Computed values

Mg17CdZn18Se18S18 [P3m1], (11-20) surface; r²SCAN; surface ionization energy 6.22 eV